Computed values

GGA-PBEsol predicts that TaWMo₂C₄ in P6̄m2, hexagonal has a unit cell volume (8 atoms) of 96.77 Å³.
GGA-PBE predicts that SnSiO4 in Cmmm has a unit cell volume of 123.4 Å³ and a number of atoms in the cell of 12.
MS2 gives CsSmCdSe₃ in Cmcm, orthorhombic a unit cell volume (24 atoms) of 778.1 Å³ and a volume per atom of 32.42 Å³.
r2SCAN+rVV10 predicts that YOBr (yttrium oxide bromide) in P4/nmm, tetragonal has a unit cell volume (Z = 2) of 120.7 Å³ and a volume per atom of 20.12 Å³.
r²SCAN predicts that Ge₂AsP₃ in Pnma, orthorhombic has a unit cell volume (24 atoms) of 573.1 Å³ and a volume per atom of 23.88 Å³.
r²SCAN gives MgCdO₂ in R3m, rhombohedral a unit cell volume (hexagonal axes) of 167.4 Å³ and a number of formula units Z of 3.
revTPSS predicts that Hf₃NbC₂Si₂ in P3m1, trigonal has a unit cell volume (Z = 1) of 118.3 Å³.
rev-vdW-DF2 predicts that WInOBr₄ in P1̄, triclinic (remark: doubtful: it relaxed to a cell whose proportions differ from the given one's by over 8%) has a unit cell volume of 180.8 Å³ and a number of atoms in the cell of 7.
r²SCAN predicts that Ru₂Pt₃ in R3̄m, rhombohedral has a unit cell volume (hexagonal axes) of 219.6 Å³ and a number of formula units Z of 3.
GGA-PBEsol predicts that SrB₆ (strontium boride) in Pm3̄m, cubic has a unit cell volume (Z = 1) of 72.65 Å³ and a volume per atom of 10.38 Å³.
SevenNet-0 (machine-learned potential) gives Ba₃ZrTi₂O₉ in P4/mmm, tetragonal a unit cell volume of 209.2 Å³ and a number of atoms in the cell of 15.
GGA-PBEsol predicts that IrCo₂CuAl₄ in R3̄m, rhombohedral has a unit cell volume (hexagonal axes, 24 atoms) of 294.5 Å³.
rev-vdW-DF2 predicts that SrBi₂O₄ in C2/m, monoclinic has a unit cell volume of 509.9 Å³ and a number of atoms in the cell of 28.
PW91 gives rock-salt carborundum in Fm3̄m, cubic a unit cell volume (8 atoms) of 67.98 Å³.
r²SCAN predicts that Na₃Tl₃Pb₂F₁₀ in C2/m, monoclinic has a unit cell volume (Z = 2) of 592.6 Å³.
r²SCAN gives Pt₂GeSi in Pmn2₁, orthorhombic a unit cell volume of 126.0 Å³, a number of formula units Z of 2 and a volume per atom of 15.75 Å³.